{"formula": "δ-NbNi3 (100)", "case": "spin-unpolarized", "xc": "PBE", "surface energy per unit area [J/m²]": 2.54}
{"formula": "cubic AcMn7O12", "sg": "Im-3", "xc": "r2SCAN", "E_form [eV/atom]": -2.31}
{"formula": "beta-zirconium diiodide", "xc": "HSE06", "calculated smallest direct band-gap energy E_g,dir [eV]": 0.72, "observed": "band gap 0.1 eV (β (WTe2 type), approximate, electrical)"}
{"formula": "orthorhombic SnPbZr2O6", "sg": "Pmm2", "xc": "WC", "remark": "doubtful: it includes the strain energy of another functional's geometry", "E_form [eV/atom]": -2.51}